First-principles data

Formula	Space group	Theory	Intermediate principal plasma energy normalized to the largest	Flat-surface solar absorptance [%]	T_vis (daylight, 10 nm thick film) [%]	Plasmonic FOM (−Re ε/Im ε) at 633 nm	Power reflection coefficient at 633 nm [%]	Difference in reflectivity between polarization directions at a wavelength of 633 nm [points]
triclinic K6AlO3	P-1	DFT-r2SCAN	0.93	31	98	7.27	87	6
rhombohedral Ir7Pt	R-3m	r²SCAN+rVV10	1	19	10	0.70	75	1